First-principles data

* KNaCdSiS2Se2 (P1): PET-MAD-S 1.6 (machine-learned potential) conventional cell volume 199.5 Å³, number of atoms in the cell 8